{"compound": "Sr5N3", "space_group": "C2/m", "method": "r²SCAN+rVV10", "volume of the conventional unit cell [Å³]": 413.3, "number of formula units Z": 2}
{"compound": "Cd2PtZn", "space_group": "P4/mmm, tetragonal", "method": "DFT (PBEsol)", "volume of the conventional unit cell [Å³]": 68.86, "number of formula units Z": 1}
{"compound": "TiTa3WB5O20", "space_group": "I4_1md, tetragonal", "method": "HSE06 hybrid DFT", "volume of the conventional unit cell (Z = 4) [Å³]": 1036, "volume per atom [Å³]": 8.630}
{"compound": "Pb2ZrTiO6", "space_group": "P4mm", "method": "DFT (PBEsol)", "volume of the conventional unit cell [Å³]": 133.9, "number of atoms in the cell": 10}
{"compound": "TaCo", "space_group": "Pm-3m", "method": "DFT-LDA", "remark": "not the ground state; doubtful", "volume of the conventional unit cell [Å³]": 26.99, "number of formula units Z": 1, "volume per atom [Å³]": 13.49}
{"compound": "body-centered tetragonal gallium", "method": "r²SCAN+SOC", "volume of the conventional unit cell [Å³]": 35.75, "number of atoms in the cell": 2}
{"compound": "Ni3Ga4", "space_group": "C2/m, monoclinic", "method": "MACE-MPA-0 (machine-learned potential)", "volume of the conventional unit cell (14 atoms) [Å³]": 210.8}
{"compound": "AlGa3P2Bi2", "space_group": "C2, monoclinic", "method": "r2SCAN meta-GGA", "volume of the conventional unit cell [Å³]": 406.4, "number of formula units Z": 2}
{"compound": "Ti3Mn2CuO", "space_group": "Fd-3m", "method": "r2SCAN meta-GGA", "volume of the conventional unit cell [Å³]": 1464, "number of formula units Z": 16, "volume per atom [Å³]": 13.07}
{"compound": "SrV10O15", "space_group": "Cmce, orthorhombic", "method": "MACE-MPA-0 (machine-learned potential)", "remark": "doubtful: it relaxed to a cell whose proportions differ from the given one's by over 8%", "volume of the conventional unit cell [Å³]": 1186, "number of formula units Z": 4}
{"compound": "GaSiO3", "space_group": "P-31m, trigonal", "method": "rMS-RPBEl", "volume of the conventional unit cell [Å³]": 117.3, "number of atoms in the cell": 10}
{"compound": "Ba2GaTaO6", "space_group": "P4/mmm", "method": "PET-OMAD-S (machine-learned potential)", "volume of the conventional unit cell (Z = 1) [Å³]": 131.6}
{"compound": "Sr3Ga3Ge2TaO14", "space_group": "P321, trigonal", "method": "r2SCAN meta-GGA", "volume of the conventional unit cell [Å³]": 312.4, "number of atoms in the cell": 23}
{"compound": "rock-salt TiC", "space_group": "Fm-3m", "method": "PET-OMat-S (machine-learned potential)", "volume of the conventional unit cell [Å³]": 81.60, "number of atoms in the cell": 8, "volume per atom [Å³]": 10.20}
{"compound": "LiSrAs", "space_group": "P-62m, hexagonal", "method": "DFT (PBE)", "volume of the conventional unit cell (Z = 3) [Å³]": 218.1, "volume per atom [Å³]": 24.23}
{"compound": "La2AgCuSi2", "space_group": "P-6m2", "method": "HSE06 hybrid DFT", "volume of the conventional unit cell (Z = 1) [Å³]": 135.8}